With HSE06, on the structure from r²SCAN, of the electrons alone, at long wavelengths, we obtain for rooseveltite (bismuth orthoarsenate) a birefringence at the HSE06 level of 0.071 and a n (HSE06) of 2.082. When it is measured, the refractive index is 2.2 (rooseveltite, at 589 nm).